Task: estimate the Boltzmann equation in r2SCAN result for aluminum oxide (No. 33) (temperature: 300, grain: 20).
Answer: mean lattice thermal conductivity at 300 K by the Boltzmann equation in r2SCAN 8.29 W/(m K), lattice thermal conductivity in its worst direction at 300 K by the Boltzmann equation in r2SCAN 6.56 W/(m K), ratio of the best direction's lattice thermal conductivity to the worst's at 300 K by the Boltzmann equation in r2SCAN 1.55, mean width of the phonons, as a share of their frequency, at 300 K by the Boltzmann equation in r2SCAN 1.32 %, share of the lattice thermal conductivity that is tunnelling between modes at 300 K by the Boltzmann equation in r2SCAN 13.49 % and mean lattice thermal conductivity in r2SCAN at 300 K in grains of 20 nm 4.26 W/(m K)
In the lab, Al2O3 (phase not stated) shows a thermal conductivity of 0.29 W/(cm K) (ceramic, 293 K, 99% pure).